According to MACE-MPA-0 (machine-learned potential), La3YAl4S12 in Pm has a unit-cell volume of 408.8 Å³, a number of atoms in the cell of 20 and a volume per atom of 20.44 Å³.
At the DFT-PBEsol level, monoclinic La3In2Ga2 in C2/m shows a unit-cell volume (14 atoms) of 386.6 Å³ and a volume per atom of 27.61 Å³.
At the DFT-PBEsol level, tetragonal Ba2AlSbO6 in P4/mmm shows a unit-cell volume (10 atoms) of 127.4 Å³ and a volume per atom of 12.74 Å³.
At the DFT-PBEsol level, triclinic SnGe3STe2Se in P1 shows a unit-cell volume of 197.3 Å³ and a number of formula units Z of 1.